Crystal; Symmetry; Theory; Remark; Magnetic moment [μB per formula unit]
PtAuInBi; P-6m2; r2SCAN; -; 0.00
LiTa₃H₈; Pm3̄m; r2SCAN; -; 0.00
ErMg3; Fm-3m; PBE; 4f moments left out; 0.00
Ti₃SiO; Cmcm; r2SCAN; -; 0.00